[MS2] rock-salt germanium monosulfide: cell volume (8 atoms) = 155.7 Å³, volume per atom = 19.46 Å³
[PET-OMAD-S+D3(BJ) (machine-learned potential)] Mg4SSe2Te [Pmm2, No. 25]: cell volume (8 atoms) = 207.1 Å³
[EAM (force field)] TaPt [P4/mmm, No. 123] (remark: doubtful: it relaxed to a cell whose proportions differ from the given one's by over 8%): cell volume = 33.16 Å³, number of formula units Z = 1
[PBEsol] SnSb2O6 [C2/c, No. 15]: cell volume (Z = 4) = 462.4 Å³
[r2SCAN] LaAu3C3 [C2/m]: cell volume = 1954 Å³, number of formula units Z = 16
[r2SCAN] ScHfTiN3 [Imm2]: cell volume (12 atoms) = 129.7 Å³, volume per atom = 10.81 Å³
[r2SCAN] Th2Pb [Pnma]: cell volume (12 atoms) = 374.3 Å³
[PBE+U] Na3Ni3MnO8 [R-3m, No. 166]: cell volume (hexagonal axes) = 495.9 Å³, number of atoms in the cell = 45